Formula & Symmetry & System & Functional & Remark & Result \\
\hline
monoclinic MgZnS2 & Cm & - & DFT (r2SCAN) & - & elastic modulus c11 119 GPa; elastic modulus c12 38.0 GPa; elastic modulus c13 49.5 GPa; elastic modulus c22 113 GPa; elastic modulus c23 52.7 GPa; elastic modulus c33 104 GPa \\
rhombohedral NbVMnNi9 & R3m & - & DFT (r2SCAN) & - & mean atoms-in-molecules (AIM) basin volume for Nb 12.0 Å3; mean atoms-in-molecules (AIM) basin volume for V 9.4 Å3; mean atoms-in-molecules (AIM) basin volume for Mn 10.1 Å3; mean atoms-in-molecules (AIM) basin volume for Ni 11.7 Å3 \\
tetragonal LaCuOSe (lanthanum copper oxyselenide) & P4/nmm & - & DFT (r2SCAN) & - & B/G 2.47; longitudinal acoustic velocity 4.32 km/s; shear wave velocity 2.21 km/s; mean sound velocity v_m 2.48 km/s; Θ_D 281 K; minimum lattice thermal conductivity κ_min 0.71 W/(m·K) \\
MgO (magnesium oxide) & - & Na replacing Mg (NaMg) & hybrid DFT (HSE06) & - & total magnetisation (charge state 0) 1 Bohr magnetons; total magnetisation (charge state -1) 0 Bohr magnetons \\
BiOI (bismuth oxyiodide) & - & freestanding sheet & SCAN & - & ionisation energy 6.59 eV \\
orthorhombic Fe3PtB2 & Fmm2 & - & DFT (r2SCAN) & without LO-TO splitting & highest Γ-point phonon frequency 507 cm⁻¹ \\
hexagonal ScRhSn & P63/mmc & - & DFT (r2SCAN) & - & per-atom electron population of the occupied Sn(5p) states 2.9; normalized first moment of the occupied Sn 5p projected density of states about E_F -3.23 eV \\
trigonal Ge3Te2Se & P3m1 & - & r2SCAN+rVV10 & - & electron eff. mass (ab plane) 0.33 mₑ; m_e* along c 0.10 mₑ \\